Computed values

rhombohedral YIrF6 in R-3, small electron polaron by r2SCAN meta-GGA → trapping energy E_trap 1.69 eV, trap level below the conduction band edge 3.25 eV, distortion energy E_dist 1.56 eV
BeGeP2 in I-42d, self-trapped electron by r2SCAN meta-GGA (remark: no self-trapped carrier was found) → trapping energy E_trap 0.00 eV
Na2Ge3P3 in C2/m, self-trapped hole by r2SCAN meta-GGA (remark: no self-trapped carrier was found) → trapping energy E_trap 0.00 eV
orthorhombic W2O3(PO4)2 in Pnma, small electron polaron by r2SCAN meta-GGA → trapping energy E_trap 0.49 eV, trap level below the conduction band edge 1.14 eV, distortion energy E_dist 0.65 eV, hopping barrier 0.18 eV
smirnite (Bi2O2(TeO3)), small electron polaron by r2SCAN+rVV10 → trapping energy E_trap 0.02 eV, trap level below the conduction band edge 0.76 eV, distortion energy E_dist 0.74 eV